Calculated properties

According to r2SCAN+rVV10, MgHfSe3 (Cmc21, no. 36) (remark: elastically unstable) has an elastic constant C11 of 104 GPa, an elastic constant C12 of 13.7 GPa, an elastic constant C13 of 31.3 GPa, an elastic constant C22 of 39.7 GPa, an elastic constant C23 of 10.0 GPa and an elastic constant C33 of 83.9 GPa. At the r2SCAN+U+rVV10 level, Fe2O(SO4)2·7H2O (P-1, no. 2) shows an elastic constant C24 of -2.3 GPa, an elastic constant C25 of 0.8 GPa, an elastic constant C26 of -1.0 GPa, an elastic constant C34 of -10.7 GPa, an elastic constant C35 of 0.9 GPa and an elastic constant C36 of 3.3 GPa. At the r2SCAN+rVV10 level, C18H20Cu2I2N2O4S2 (P-1) shows an elastic constant C45 of 1.7 GPa, an elastic constant C46 of 0.6 GPa and an elastic constant C56 of -0.5 GPa. At the DFT (r2SCAN) level, Ag5Al2 (C2/c) shows an elastic constant C11 of 160 GPa, an elastic constant C12 of 87.7 GPa, an elastic constant C13 of 80.1 GPa, an elastic constant C22 of 137 GPa, an elastic constant C23 of 90.8 GPa and an elastic constant C33 of 159 GPa. According to DFT (r2SCAN), HfZr2Rh2PdAl3 (Amm2, no. 38) has an elastic constant C44 of 67.4 GPa, an elastic constant C55 of 85.8 GPa and an elastic constant C66 of 90.5 GPa. According to DFT (r2SCAN), Ta2NbRh (P42/mmc) has an elastic constant C11 of 455 GPa, an elastic constant C12 of 112 GPa, an elastic constant C13 of 122 GPa, an elastic constant C33 of 448 GPa, an elastic constant C44 of 83.7 GPa and an elastic constant C66 of 80.5 GPa. At the r2SCAN+rVV10 level, FeZr6Cl14 (Cmce, no. 64) shows an elastic constant C11 of 47.1 GPa, an elastic constant C12 of 9.8 GPa, an elastic constant C13 of 17.0 GPa, an elastic constant C22 of 40.5 GPa, an elastic constant C23 of 21.2 GPa and an elastic constant C33 of 40.6 GPa. At the DFT (r2SCAN) level, Sr2Pt8P (Amm2, no. 38) shows an elastic constant C11 of 275 GPa, an elastic constant C12 of 124 GPa, an elastic constant C13 of 121 GPa, an elastic constant C22 of 203 GPa, an elastic constant C23 of 112 GPa and an elastic constant C33 of 236 GPa. At the DFT (r2SCAN) level, Fe4CoRh (C2/m, no. 12) shows an elastic constant C46 of 0.5 GPa. According to r2SCAN+rVV10, Y8Bi3Te4Se (R-3m, no. 166) has an elastic constant C11 of 114 GPa, an elastic constant C12 of 34.7 GPa, an elastic constant C13 of 50.9 GPa, an elastic constant C33 of 93.5 GPa, an elastic constant C44 of 56.2 GPa and an elastic constant C14 of -23.6 GPa. At the DFT (r2SCAN) level, YbPt (Pnma, no. 62) shows an elastic constant C11 of 116 GPa, an elastic constant C12 of 80.8 GPa, an elastic constant C13 of 60.0 GPa, an elastic constant C22 of 139 GPa, an elastic constant C23 of 89.3 GPa and an elastic constant C33 of 150 GPa. At the DFT (r2SCAN) level, ZrTiPt (Imma, no. 74) shows an elastic constant C44 of 88.9 GPa, an elastic constant C55 of 82.9 GPa and an elastic constant C66 of 76.5 GPa. According to DFT (r2SCAN), Fe13Ga3 (Amm2, no. 38) has an elastic constant C44 of 125 GPa, an elastic constant C55 of 25.5 GPa and an elastic constant C66 of 108 GPa. At the r2SCAN+rVV10 level, C5H12Br3Cu2N (P-1) shows an elastic constant C24 of -0.9 GPa, an elastic constant C25 of 1.2 GPa, an elastic constant C26 of -0.4 GPa, an elastic constant C34 of 0.1 GPa, an elastic constant C35 of 0.5 GPa and an elastic constant C36 of 0.9 GPa. At the DFT (r2SCAN) level, TiTaW2 (F-43m, no. 216) shows an elastic constant C11 of 339 GPa, an elastic constant C12 of 178 GPa and an elastic constant C44 of 77.6 GPa. According to DFT (r2SCAN), Mg8AgZn2 (Immm, no. 71) has an elastic constant C44 of 41.7 GPa, an elastic constant C55 of 25.8 GPa and an elastic constant C66 of 45.6 GPa. At the DFT (r2SCAN) level, Er(OH)3 (P63/m, no. 176) shows an elastic constant C11 of 124 GPa, an elastic constant C12 of 51.3 GPa, an elastic constant C13 of 70.0 GPa, an elastic constant C33 of 197 GPa and an elastic constant C44 of 36.9 GPa. At the DFT (r2SCAN) level, Mo3Rh5 (Amm2, no. 38) shows an elastic constant C44 of 138 GPa, an elastic constant C55 of 139 GPa and an elastic constant C66 of 133 GPa. According to DFT (r2SCAN), NiTi3S6 (P-31c, no. 163) has an elastic constant C11 of 162 GPa, an elastic constant C12 of 31.8 GPa, an elastic constant C13 of 29.6 GPa, an elastic constant C33 of 120 GPa, an elastic constant C44 of 42.2 GPa and an elastic constant C15 of 8.5 GPa. At the DFT (r2SCAN) level, Cu2CdSiTeS3 (Cm, no. 8) shows an elastic constant C46 of -1.6 GPa. According to DFT (r2SCAN), TiAuZnAl (Pmmm, no. 47) has an elastic constant C11 of 170 GPa, an elastic constant C12 of 104 GPa, an elastic constant C13 of 92.2 GPa, an elastic constant C22 of 204 GPa, an elastic constant C23 of 97.9 GPa and an elastic constant C33 of 199 GPa. At the DFT (r2SCAN) level, Bi4MgO8 (P-1, no. 2) shows an elastic constant C24 of -19.3 GPa, an elastic constant C25 of 6.9 GPa, an elastic constant C26 of -28.1 GPa, an elastic constant C34 of -10.1 GPa, an elastic constant C35 of 29.2 GPa and an elastic constant C36 of -20.5 GPa. At the r2SCAN+rVV10 and r2SCAN level, ordered ZrSe1.5S1.5 (Pm, no. 6) shows an elastic constant C46 of 1.6 GPa. At the DFT (r2SCAN) level, Ni6Ga2B (Fm-3m, no. 225) shows an elastic constant C11 of 284 GPa, an elastic constant C12 of 161 GPa and an elastic constant C44 of 56.1 GPa.